First-principles data

Pu3Ru2Tl (space group P4/mmm) / PBE / volume of the unit cell 263.8 Å³ / number of formula units Z 2
TiNbGa2 (space group P4/mmm) / r2SCAN / cell volume V (Z = 1) 63.32 Å³
TiSi3O8 (space group Cmmm) / PET-OMAD-S (machine-learned potential) / volume of the conventional unit cell 203.2 Å³ / number of formula units Z 2 / volume per atom 8.468 Å³
Mg2HgS3 (space group Fdd2) / r2SCAN / cell volume V (96 atoms) 2274 Å³
TeSe2 (space group C2) / optB86b-vdW / unit-cell volume (Z = 2) 164.5 Å³
GdNbO4 (gadolinium niobate) (space group I41/amd) / HSE06 / volume of the conventional unit cell 360.7 Å³ / number of formula units Z 4
Co2Ni (space group I4/mcm) / EAM (force field) / conventional cell volume (12 atoms) 141.0 Å³
Ge5Si7 (space group P3m1) / Tersoff (force field) / cell volume V (Z = 1) 252.8 Å³
CsRbVS3 (space group C2/m) / r²SCAN+rVV10 / unit cell volume 745.4 Å³ / number of formula units Z 4
CrVF4 (space group P21/c) / r²SCAN+U / volume of the conventional unit cell (12 atoms) 151.4 Å³
AgAu3In8 (space group Pm-3m) / PET-OMAD-S (machine-learned potential) / unit-cell volume 280.1 Å³ / number of formula units Z 1
Sc2AsS (space group R-3m) / r²SCAN+D3(BJ)-ATM / unit cell volume (hexagonal axes) 226.5 Å³ / number of formula units Z 3 / volume per atom 18.87 Å³